Cu2Pd6Mn in C2/m, #12 was studied in DFT-r2SCAN, where its closest Mn–Pd contact distance equals 2.62 angstrom and its closest Pd–Cu contact distance equals 2.67 angstrom. PtPdF6 in P2_1/c, #14 was studied in DFT-r2SCAN, where its closest Pt–F contact distance equals 1.95 angstrom and its closest Pd–F contact distance equals 2.16 angstrom. Within r²SCAN+rVV10, ScAcCs2Te4 in P2/m, #10 is found to have a closest Sc–Te contact distance of 3.00 angstrom, a closest Ac–Te contact distance of 3.29 angstrom and a closest Cs–Te contact distance of 3.70 angstrom. C26H26Cd2N4O10 in P-1, #2 was studied in r²SCAN+rVV10, where its closest H–O contact distance equals 0.98 angstrom, its closest H–C contact distance equals 1.08 angstrom, its closest C–O contact distance equals 1.26 angstrom, its closest N–C contact distance equals 1.32 angstrom, its shortest C–C bond length equals 1.37 angstrom and its closest N–Cd contact distance equals 2.23 angstrom. Within DFT-r2SCAN, Ga8Eu3 in Immm, #71 is found to have a shortest Ga–Ga bond length of 2.45 angstrom and a closest Eu–Ga contact distance of 3.27 angstrom. Within DFT-r2SCAN, LaPN2 in C2/c is found to have a closest P–N contact distance of 1.60 angstrom and a closest La–N contact distance of 2.52 angstrom. MoTi2Te6 in C2/m, #12 was studied in r²SCAN+rVV10, where its closest Ti–Te contact distance equals 2.71 angstrom and its closest Mo–Te contact distance equals 2.78 angstrom. Al4PtCo3 in P4/mmm, #123 was studied in DFT-r2SCAN, where its closest Co–Al contact distance equals 2.47 angstrom and its closest Pt–Al contact distance equals 2.57 angstrom. Within DFT-r2SCAN, Ti2ZrScAs2 in I4mm, #107 is found to have a shortest Ti–Ti bond length of 2.69 angstrom, a closest Ti–As contact distance of 2.71 angstrom, a closest Zr–As contact distance of 2.77 angstrom and a closest Sc–As contact distance of 2.78 angstrom. ZnIn3 in Pnma was studied in DFT-r2SCAN, where its closest Zn–In contact distance equals 2.80 angstrom.